| Crystal | Symmetry | Method | Result |
|---|---|---|---|
| orthorhombic DyPtGa₂ | Cmcm | r2SCAN, harmonic | first phonon band gap edge ratio from r2SCAN (upper/lower, 1 when there is no gap) 1.11; phonon zero-point energy computed with the r2SCAN functional 24.3 meV/atom; vibrational contribution to the entropy at 298 K using the r²SCAN functional 156.4 J/(mol K) |
| tetragonal Nb₃B₂ | P4/mbm | r2SCAN, harmonic | first phonon band gap edge ratio from r2SCAN (upper/lower, 1 when there is no gap) 1.6; phonon zero-point energy computed with the r2SCAN functional 64.2 meV/atom; vibrational contribution to the entropy at 298 K using the r²SCAN functional 90.5 J/(mol K) |
| monoclinic Nb₂NiSi₂ | C2/m | r2SCAN, harmonic | first phonon band gap edge ratio from r2SCAN (upper/lower, 1 when there is no gap) 1.24; phonon zero-point energy computed with the r2SCAN functional 49.1 meV/atom; vibrational contribution to the entropy at 298 K using the r²SCAN functional 116.5 J/(mol K); CV per unit volume at 298 K (r²SCAN, harmonic) 2.516 MJ/(m³·K) |
| La₂Sn₂O₇ pyrochlore | - | r2SCAN, harmonic | first phonon band gap edge ratio from r2SCAN (upper/lower, 1 when there is no gap) 1.14; phonon zero-point energy computed with the r2SCAN functional 60.2 meV/atom; vibrational contribution to the entropy at 298 K using the r²SCAN functional 232 J/(mol K) |
| orthorhombic Ta₄GaC₂ | Cmcm | r2SCAN, harmonic | first phonon band gap edge ratio from r2SCAN (upper/lower, 1 when there is no gap) 1.07; phonon zero-point energy computed with the r2SCAN functional 53.7 meV/atom; vibrational contribution to the entropy at 298 K using the r²SCAN functional 181.3 J/(mol K) |
| Ca2TaNbO4F2 | Pma2 | r2SCAN, harmonic | first phonon band gap edge ratio from r2SCAN (upper/lower, 1 when there is no gap) 1; phonon zero-point energy computed with the r2SCAN functional 63.2 meV/atom; vibrational contribution to the entropy at 298 K using the r²SCAN functional 183 J/(mol K) |
| tetragonal NaBaAlWO₆ | P4/nmm | r2SCAN, harmonic | first phonon band gap edge ratio from r2SCAN (upper/lower, 1 when there is no gap) 1.05; phonon zero-point energy computed with the r2SCAN functional 65.9 meV/atom; vibrational contribution to the entropy at 298 K using the r²SCAN functional 197 J/(mol K) |
| hexagonal ScGaO₃ | P6₃cm | r2SCAN, harmonic | first phonon band gap edge ratio from r2SCAN (upper/lower, 1 when there is no gap) 1; phonon zero-point energy computed with the r2SCAN functional 70.9 meV/atom; vibrational contribution to the entropy at 298 K using the r²SCAN functional 81.0 J/(mol K) |